Calculations on hcp Zn (space group P63/mmc) with DFT-PBE yield a unit-cell volume (2 atoms) of 30.43 Å³. With DFT-r2SCAN, we obtain for WAl4 (space group I4/m) a unit cell volume of 151.0 Å³ and a number of formula units Z of 2.